Task: estimate the HSE12 result for magnesium at the barium position (Mg_Ba) in rock-salt BaO (space group Fm3̄m) (1 of 16 replaced).
Answer: calculated widest DOS gap near the Fermi level EF 3.967 eV and calculated energy of the lowest unoccupied state relative to the highest occupied state 3.967 eV
Experimentally, undoped BaO (rocksalt, Fm-3m) has a band gap of 4.0 eV.

Q: What does DFT (LDA) give for cubic double perovskite Sr₂AlTaO₆?
A: The calculated widest DOS gap near the Fermi level EF is 3.517 eV and the calculated energy of the lowest unoccupied state relative to the highest occupied state is 3.517 eV.